Task: estimate the r2SCAN+U result for 6H-strontium manganite in P63/mmc, no. 194.
Answer: cell volume V (Z = 6) 341.7 Å³

Q: What does r²SCAN give for beryllium in Pnma, no. 62?
A: The cell volume V (20 atoms) is 160.0 Å³.